First-principles data

HISS gives the (010) surface of Ca2AuGa (Amm2) (6.1 Å film) a mean density of states in a window of roughly ±0.2 eV centred on EF of 0.671 states/eV per atom.

WC gives Sn₄CuAu₂ (R3̄m) a mean density of states in a window of roughly ±0.2 eV centred on EF of 0.407 states/eV per atom.

HISS predicts that HfZrSiP (R3m) (on the lattice of HfZrAsP) has a mean density of states in a window of roughly ±0.2 eV centred on EF of 0.508 states/eV per atom and a ⟨vF⟩ of 3.928 10⁵ m/s.

DFT-r2SCAN predicts that MoB (I41/amd) has a mean density of states in a window of roughly ±0.2 eV centred on EF of 0.312 states/eV per atom.

DFT-PBEsol predicts that a sheet of CuCl2 has a mean density of states in a window of roughly ±0.2 eV centred on EF of 0.945 states/eV per atom.

DFT-PBEsol gives Ga₄CoRuSc₃ (P6̄) ((0001) plane strained biaxially by -1.6%) a mean density of states in a window of roughly ±0.2 eV centred on EF of 0.594 states/eV per atom, an E_strain of 4.958 meV/atom and a ⟨σ∥⟩ (tension positive) of -2.923 GPa.

DFT-PBEsol gives Co₃BSn (Pm3̄m) (+2.25% [001]/[110] shear strain) a mean density of states in a window of roughly ±0.2 eV centred on EF of 0.673 states/eV per atom, an E_strain of 1.244 meV/atom and a shear stress of 1.589 GPa.

DFT-r2SCAN predicts that the NbLi₂F₆ (101̄0) surface (P3̄1m) (t_film = 4.3 Å) has a mean density of states in a window of roughly ±0.2 eV centred on EF of 1.385 states/eV per atom.

DFT-r2SCAN predicts that Mn₂Ti₇ (C2/m) ((001) plane strained biaxially by -1.6%) has a mean density of states in a window of roughly ±0.2 eV centred on EF of 0.909 states/eV per atom, an E_strain of 7.052 meV/atom and a ⟨σ∥⟩ (tension positive) of -4.490 GPa.

DFT-PBEsol predicts that AuSr₂Sb (P4/mmm) has a mean density of states in a window of roughly ±0.2 eV centred on EF of 0.300 states/eV per atom, a ⟨vF⟩ of 6.488 10⁵ m/s, a modulus of rigidity (Hill average) of 22.58 GPa, a Young's modulus (Voigt–Reuss–Hill average) of 57.50 GPa, an E − E(Fm3̄m) of 76.74 meV/atom and a Poisson's ratio from the Hill-averaged bulk and shear moduli of 0.273.

DFT-PBEsol predicts that InGa₄P₂Bi₃ (R3m) has a mean density of states in a window of roughly ±0.2 eV centred on EF of 0.118 states/eV per atom.

DFT-HSE06 gives the (100) surface of MnCoGa (I4mm) (7.4 Å film) a mean density of states in a window of roughly ±0.2 eV centred on EF of 0.234 states/eV per atom, an electron spin polarization in an energy window around EF of 12.07 % and a largest atomic spin magnetic moment of 4.176 μ_B.

rSCAN predicts that InRu₂Nb (Fm3̄m) (keeping the HfRu₂In lattice) has a mean density of states in a window of roughly ±0.2 eV centred on EF of 0.127 states/eV per atom.

DFT (LDA) predicts that Ga₂Pd₄Mg₃ (P3̄m1) ((0001) plane strained biaxially by -1.2%) has a mean density of states in a window of roughly ±0.2 eV centred on EF of 0.372 states/eV per atom.

DFT-HSE06 gives Ir₃FeHf₂ (Cmmm) ([001] axis strained by +1.5%, remaining dimensions unchanged) a mean density of states in a window of roughly ±0.2 eV centred on EF of 0.338 states/eV per atom, an electron spin polarization in an energy window around EF of -29.56 % and a largest atomic spin magnetic moment of 3.167 μ_B.

DFT-r2SCAN predicts that Al₃BN₂Sb₂ (P3m1) has a mean density of states in a window of roughly ±0.2 eV centred on EF of 0.171 states/eV per atom.